Computed values

[r2SCAN+rVV10] GeP2Se6 (space group R3): unit cell volume (hexagonal axes, 27 atoms) = 669.6 Å³
[PBEsol] LaPdAl (space group No. 187): cell volume (Z = 1) = 68.34 Å³, volume per atom = 22.78 Å³
[HSE06] NaYIn2Cl6 (space group R3): volume of the conventional unit cell (hexagonal axes, Z = 3) = 918.0 Å³
[r²SCAN] ScTiFe4Si4 (space group No. 26): unit cell volume (20 atoms) = 254.2 Å³, volume per atom = 12.71 Å³
[PBEsol] Cs2GeCl5Br (space group No. 107): unit-cell volume = 543.0 Å³, number of atoms in the cell = 18
[PET-OMat-S+D3(BJ) (machine-learned potential)] AlIn3P2AsSb (space group No. 6): unit-cell volume (8 atoms) = 215.9 Å³
[PBE] HfZrSi2O8 (space group No. 6): cell volume = 125.3 Å³, number of formula units Z = 1
[PBEsol] Al4NP2Bi (space group No. 115): conventional cell volume (Z = 1) = 155.2 Å³
[r2SCAN+SOC] YInSc2Ga2N6 (space group No. 8): cell volume (Z = 2) = 299.1 Å³, volume per atom = 12.46 Å³
[vdW-DF2] TaCoGa2 (space group No. 63): volume of the conventional unit cell = 246.5 Å³, number of atoms in the cell = 16
[r2SCAN+rVV10] ThSe2Cl2 (space group No. 12): unit-cell volume (Z = 4) = 588.0 Å³
[r2SCAN+rVV10] HfBe4C3 (space group No. 164): conventional cell volume (8 atoms) = 68.24 Å³